* Pt (110) (Fm-3m) covered by CaF2 (110) (Fm-3m): r2SCAN+rVV10 (remark: an idealized interface; this method failed its lab check) relaxed-ion A/C of the interface -0.8 m²/F, relaxed-ion EOT penalty -0.3 angstrom
* TiAl (101) (P4/mmm) covered by Ga2O3 (0001) (R-3c): r2SCAN+rVV10 (remark: an idealized interface; this method failed its lab check) relaxed-ion A/C of the interface -0.8 m²/F, relaxed-ion EOT penalty -0.3 angstrom